formula & symmetry & case & functional & Seebeck coefficient at 900 K (doping 1e+18 per cm³) [μV/K] & Seebeck coefficient at 900 K (doping 1e+19 per cm³) [μV/K] & Seebeck coefficient at 900 K (doping 1e+20 per cm³) [μV/K] & Seebeck coefficient at 900 K (doping 1e+21 per cm³) [μV/K] \\
\hline
wurtzite-derived Mg2SbN3 & Cmc21 & holes & r2SCAN + SOC & 801 & 603 & 407 & 225 \\